Simulation summary

At the r2SCAN+rVV10 level, Rb2U2HfTe6 (space group C2/m) shows a magnetization of 0.16 T and a P(EF) of 100 %.
According to r2SCAN meta-GGA, NbV2Pt9 (space group P4/mmm) has a magnetization of 0.23 T and a P(EF) of 58 %.
According to r2SCAN meta-GGA, LaYCuZn (space group P4mm) has a magnetization of 0.020 T and a P(EF) of 8 %.
At the r2SCAN meta-GGA level, Gd5Lu3O12 (space group I212121) shows a magnetization of 0.27 T.
According to r2SCAN+rVV10, Ba6Sb2AsSe (space group P21/c) has a magnetization of 0.027 T and a P(EF) of 94 %.
According to r2SCAN meta-GGA, YSc12Al3 (space group P4/mmm) has a magnetization of 0.098 T and a P(EF) of 13 %.
At the r2SCAN meta-GGA level, Ba7Ru4O15Cl2 (space group R-3m) shows a magnetization of 0.046 T and a P(EF) of 100 %.
At the r2SCAN meta-GGA level, Ba6AgAs (space group P-31c) shows a magnetization of 0.001 T.
According to r2SCAN meta-GGA, ordered Ba0.2Sr0.4Ca0.4 (space group P4/mbm) has a magnetization of 0.030 T and a P(EF) of -6 %.
According to r2SCAN+U, NaSc2UO6 (space group R3) has a magnetization of 0.090 T.
According to r2SCAN meta-GGA, Sc3AgGa3 (space group C2/m) has a magnetization of 0.020 T and a P(EF) of 22 %.
According to r2SCAN meta-GGA, La2Mg4CoRh (space group Amm2) has a magnetization of 0.090 T and a P(EF) of -15 %.
According to r2SCAN meta-GGA, SrAg2GaF8 (space group P2/m) has a magnetization of 0.069 T.
According to r2SCAN+U, Cs2Co(SO4)2·6H2O (space group P21/c) has a magnetization of 0.097 T.
According to r2SCAN meta-GGA, Sc6Mg2CN (space group Fm-3m) has a magnetization of 0.088 T and a P(EF) of -55 %.
At the r2SCAN+U level, AcFeSbO6 (space group P-31c) shows a magnetization of 0.37 T.
At the r2SCAN meta-GGA level, YScMg (space group I4mm) shows a magnetization of 0.16 T and a P(EF) of -3 %.
At the r2SCAN+rVV10 level, Cs3Ca2US6 (space group C2/m) shows a magnetization of 0.033 T.
According to r2SCAN meta-GGA, Y2Fe3Al14 (space group P63/mmc) has a magnetization of 0.032 T and a P(EF) of -35 %.
At the r2SCAN meta-GGA level, CePd2Sn4 (space group Cmcm) shows a magnetization of 0.080 T and a P(EF) of 4 %.
According to r2SCAN meta-GGA, Sc4RhIn (space group F-43m) has a magnetization of 0.038 T and a P(EF) of 33 %.
According to r2SCAN+rVV10, BaAuAmSe3 (space group Cmcm) has a magnetization of 0.43 T and a P(EF) of 100 %.
At the r2SCAN+U level, SrCaCuF6 (space group C2/c) shows a magnetization of 0.084 T.
At the r2SCAN meta-GGA level, CuRu2(P2O7)2 (space group P-1) shows a magnetization of 0.14 T and a P(EF) of -100 %.
At the r2SCAN+U level, InUCl4 (space group C2/c) shows a magnetization of 0.18 T.
At the r2SCAN+U+rVV10 level, CrO(PO4) (space group P4/n) shows a magnetization of 0.15 T.
According to r2SCAN+U+rVV10, RbTl2TiBr6 (space group P-1) has a magnetization of 0.034 T.
At the r2SCAN meta-GGA level, Eu3UO7 (space group P-1) shows a magnetization of 1.33 T and a P(EF) of 100 %.
At the r2SCAN meta-GGA level, ordered La5Sn1.5Ge1.5 (space group P-62m) shows a magnetization of 0.10 T and a P(EF) of 10 %.
According to r2SCAN meta-GGA, La5Al2Bi (space group I4/mcm) has a magnetization of 0.044 T and a P(EF) of 45 %.
According to r2SCAN meta-GGA, ZrRhZn4 (space group F-43m) has a magnetization of 0.13 T and a P(EF) of 100 %.
According to r2SCAN meta-GGA, La6Fe2In (space group Immm) has a magnetization of 0.017 T and a P(EF) of 1 %.